With r2SCAN, we obtain for InPb (space group P4/mmm) a cell volume V of 57.78 Å³, a number of atoms in the cell of 2 and a volume per atom of 28.89 Å³.
With r2SCAN+rVV10, we obtain for BiCaIMg (space group R-3m) a cell volume V (hexagonal axes, 24 atoms) of 819.6 Å³ and a volume per atom of 34.15 Å³.